DFT results

DFT-r2SCAN run on ordered LaIn₀.₂₅Al₀.₇₅ (Amm2) finished: formation energy per atom = -0.49 eV/atom
DFT (LDA) run on K₄BeAs₂ (R3̄m) (remark: doubtful: it includes the strain energy of another functional's geometry) finished: formation energy per atom = -0.42 eV/atom
rev-vdW-DF2 run on PbSnI₄ (Pmm2) finished: formation energy per atom = -0.54 eV/atom
DFT-PBEsol run on MgZn₂S₃ (I4̄m2) finished: formation energy per atom = -1.00 eV/atom
DFT-r2SCAN run on KBaTaO₄ (I4mm) finished: formation energy per atom = -2.98 eV/atom
DFT (LDA) run on A15 Ta₃Si (remark: doubtful: it includes the strain energy of another functional's geometry) finished: formation energy per atom = -0.30 eV/atom [lab value: Ta3Si (P42/n): formation enthalpy -154 kJ/mol, or -0.399 eV/atom (298 K)]
DFT-r2SCAN run on Pd2HgPb (Fm-3m) finished: formation energy per atom = -0.20 eV/atom
DFT-r2SCAN run on GdRuSi₂ (P2₁/m) finished: formation energy per atom = -0.88 eV/atom
r²SCAN+U run on MnVO₄ (Imma) finished: formation energy per atom = -2.20 eV/atom
DFT (LDA) run on PtRhCu₂ (I4̄m2) (remark: doubtful: it includes the strain energy of another functional's geometry) finished: formation energy per atom = 0.03 eV/atom
DFT-r2SCAN run on beta-K2CO3 (C2/c) finished: formation energy per atom = -1.91 eV/atom [lab value: K2CO3 (P21/c): formation enthalpy -1146 kJ/mol (298 K)]
DFT-r2SCAN run on Na₆TiI₈ (Fm3̄m) finished: formation energy per atom = -1.36 eV/atom
r²SCAN+D4 run on tetragonal bismuth oxide iodide finished: formation energy per atom = -1.08 eV/atom
DFT-PBE run on ZrReSi (I4/mmm) finished: formation energy per atom = -0.59 eV/atom
DFT-PBEsol run on Ti₃CN₂ (I4/mmm) finished: formation energy per atom = -1.62 eV/atom
DFT-r2SCAN run on ZnMnS₂ (P3m1) finished: formation energy per atom = -1.03 eV/atom
DFT-PBEsol run on Sr3Au4 (R-3) finished: formation energy per atom = -0.69 eV/atom
DFT-r2SCAN run on Zr₂AgH₂ (I4/mmm) finished: formation energy per atom = -0.34 eV/atom
r²SCAN+rVV10 run on MgRhH (P4/mmm) finished: formation energy per atom = -0.45 eV/atom
r²SCAN+rVV10 run on PbMg(CO₃)₂ (R3̄) finished: formation energy per atom = -1.90 eV/atom
r²SCAN+U run on Th₂UO₆ (P3̄m1) finished: formation energy per atom = -4.08 eV/atom
DFT-PBE run on CuCrCl₃ (R3̄c) finished: formation energy per atom = -0.71 eV/atom
DFT-r2SCAN run on LiIr (P63/mmc) finished: formation energy per atom = -0.26 eV/atom
DFT-HSE06 run on ordered Ga₀.₂₅Al₀.₇₅N (P3̄m1) finished: formation energy per atom = -0.87 eV/atom